Simulation summary

- MnS2 (R-3m): r²SCAN+rVV10 (remark: other calculations of this phase find no net moment) total spin moment per formula unit 3.0 μB
- 3R-TaS2 (No. 160): vdW-DF-cx total spin moment per formula unit 0.00 μB
- trigonal WVS2Se2 (No. 156): DFT-r2SCAN (remark: another spin order may be lower) total spin moment per formula unit 0.91 μB
- MgCu2-type LaCo2: DFT (LDA) (remark: another spin order may be lower) total spin moment per formula unit 1.12 μB
- ZrPtSi (F-43m): DFT-r2SCAN total spin moment per formula unit 0.00 μB
- orthorhombic Dy3NSe3 (No. 62): r²SCAN+D4 (remark: 4f moments left out) total spin moment per formula unit 0.00 μB
- trigonal RuCo3 (No. 164): DFT-r2SCAN (remark: another spin order may be lower) total spin moment per formula unit 5.32 μB
- rhombohedral Zr2VTa (No. 166): PBEsol+SOC (remark: not the ground state) total spin moment per formula unit 0.00 μB
- tetragonal Ti4CrWAl4 (No. 83): DFT (LDA) (remark: another spin order may be lower) total spin moment per formula unit 2.66 μB
- monoclinic YCo3O6 (No. 12): DFT-r2SCAN total spin moment per formula unit 0.00 μB
- tetragonal HgCdGeSiP4 (No. 82): r²SCAN+rVV10 total spin moment per formula unit 0.00 μB
- hexagonal BaAgZn (No. 187): DFT-r2SCAN total spin moment per formula unit 0.00 μB
- spinel NiCr2O4 (No. 227): PBE+U (remark: in its own antiferromagnetic order) total spin moment per formula unit 0.00 μB
- tetragonal Eu2FeO4 (No. 139): r²SCAN+rVV10 total spin moment per formula unit 8.69 μB
- K6MnTe4 (P63mc): r²SCAN+rVV10 total spin moment per formula unit 0.00 μB
- trigonal NiPt7Cu4 (No. 164): DFT-r2SCAN total spin moment per formula unit 1.67 μB
- tetragonal Cs2SbF5 (No. 107): DFT-r2SCAN total spin moment per formula unit 0.00 μB
- orthorhombic NbCoPd4 (No. 38): DFT-PBEsol total spin moment per formula unit 0.00 μB
- tetragonal In3AlP4 (No. 115): DFT-r2SCAN total spin moment per formula unit 0.00 μB
- triclinic B37N35 (No. 1): DFT-r2SCAN total spin moment per formula unit 0.00 μB
- MnFeAlO4 (Pnma): DFT-r2SCAN total spin moment per formula unit 0.00 μB
- Lu3Se2S2 (Cmmm): r²SCAN+rVV10 total spin moment per formula unit 0.00 μB
- tetragonal Li2CaSiO4 (No. 121): DFT-PBEsol total spin moment per formula unit 0.00 μB
- BaOsFeO6 (P312): DFT-PBEsol (remark: doubtful: the run may have ended in a false, metastable or unconverged electronic or spin state) total spin moment per formula unit 0.02 μB
- Zr2Cr4Fe3C3 (C2/c): DFT-r2SCAN total spin moment per formula unit 10.33 μB
- rhombohedral PbBi6Te10 (No. 166): HSE06+D3 total spin moment per formula unit 0.00 μB
- tetragonal Tl2MnSnTe4 (No. 121): r²SCAN+rVV10 total spin moment per formula unit 0.00 μB
- tetragonal RhCo3Ag3Au (No. 115): WC (remark: another spin order may be lower) total spin moment per formula unit 6.16 μB
- CrPb4 (Im-3m): GAM (remark: not the ground state) total spin moment per formula unit 3.82 μB
- tetragonal Ba2NiAs2 (No. 139): DFT-PBEsol (remark: another spin order may be lower) total spin moment per formula unit 0.87 μB
- tetragonal EuZnSbF (No. 129): r²SCAN+rVV10 (remark: the magnetic order is undecided) total spin moment per formula unit 0.00 μB
- ErCuSn (F-43m): WC (remark: other calculations of this phase find no net moment) total spin moment per formula unit 2.66 μB